Task: estimate the BEEF-vdW result for Ni2PdAgIn2 (Amm2).
Answer: density of states within about 0.2 eV of the Fermi level 0.470 states/eV per atom

Q: What does r²SCAN give for Al2 C1 La2 Mo2 (C2/m)?
A: The density of states within about 0.2 eV of the Fermi level is 0.679 states/eV per atom.

Q: What does vdW-DF-C09 give for Al1 In1 La2 O2 Sr4 (I4/mmm)?
A: The density of states within about 0.2 eV of the Fermi level is 0.417 states/eV per atom.

Task: estimate the optB86b-vdW result for the (10-10) surface plane of Ag1 Ir2 Mg6 (P-3m1) (7.9-Å-thick slab) (remark: doubtful).
Answer: density of states within about 0.2 eV of the Fermi level 0.426 states/eV per atom

Task: estimate the LDA result for Mo3 Pt2 Rh1 (P4/mmm) (lattice parameters set to Ta3RhPt2 values).
Answer: density of states within about 0.2 eV of the Fermi level 0.945 states/eV per atom

Task: estimate the rVV10 result for a nanosheet of Ni1 Te1 (R3m) (layer number N = 1).
Answer: density of states within about 0.2 eV of the Fermi level 0.960 states/eV per atom

Q: What does r²SCAN give for Cd1 O4 Sn3 (Amm2)?
A: The density of states within about 0.2 eV of the Fermi level is 0.030 states/eV per atom.

Q: What does HSE give for SrCuSn2Si (I4mm) (on the lattice of SrPtSn2Si)?
A: The density of states within about 0.2 eV of the Fermi level is 0.206 states/eV per atom.

Task: estimate the GGA-PBEsol result for Co1 Pd1 Pt2 (P4/mmm).
Answer: density of states within about 0.2 eV of the Fermi level 1.476 states/eV per atom, mean Fermi velocity 3.015 10⁵ m/s, spin polarisation near the Fermi level -43.70 %, largest spin moment on one atom 1.933 μB, magnetocrystalline anisotropy (positive for an easy axis) 0.673 meV/atom and magnetocrystalline anisotropy per volume (positive for an easy axis) 7.748 MJ/m³

Task: estimate the r²SCAN result for As2 Mo1 (C2/m).
Answer: density of states within about 0.2 eV of the Fermi level 0.329 states/eV per atom, shear modulus (Hill average) 95.47 GPa, Young's modulus (Hill average) 236.4 GPa, Poisson's ratio (Hill average) 0.238, longitudinal speed of sound in a polycrystal 5.886 km/s and transverse speed of sound in a polycrystal 3.452 km/s

Task: estimate the GGA-PBEsol result for Hg1 Pb2 Sn1 Te4 (P2/m).
Answer: density of states within about 0.2 eV of the Fermi level 0.257 states/eV per atom

Task: estimate the r²SCAN result for the (110) surface plane of Co1 Ni3 Si4 (Pmc21) (8.5-Å-thick slab).
Answer: density of states within about 0.2 eV of the Fermi level 0.399 states/eV per atom

Task: estimate the HSE result for Hf2 Ru1 Si2 (C2/m).
Answer: density of states within about 0.2 eV of the Fermi level 0.262 states/eV per atom

Q: What does AM05 give for Au2 Cu1 Sb1 (P4/mmm)?
A: The density of states within about 0.2 eV of the Fermi level is 0.299 states/eV per atom and the mean Fermi velocity is 8.251 10⁵ m/s.

Task: estimate the HISS result for TaNb3AsBi3 (Pmm2) (-1.2% uniaxial strain along [010]).
Answer: density of states within about 0.2 eV of the Fermi level 0.188 states/eV per atom, energy relative to the unstrained cell 1.253 meV/atom and uniaxial stress, positive in tension -1.486 GPa

Q: What does r²SCAN give for Cu1 Mo2 Rh1 (Pmmm) (lattice parameters set to Mo2RhPt values)?
A: The density of states within about 0.2 eV of the Fermi level is 0.682 states/eV per atom and the mean Fermi velocity is 4.404 10⁵ m/s.